DFT results

Q: What does PW91 give for N2RuZr (P-6m2)?
A: The unit-cell volume is 45.08 Å³, the number of atoms in the cell is 4 and the volume per atom is 11.27 Å³.

Task: estimate the GGA-PBEsol result for Ge3Sn (P3m1).
Answer: volume of the conventional unit cell 102.8 Å³ and number of formula units Z 1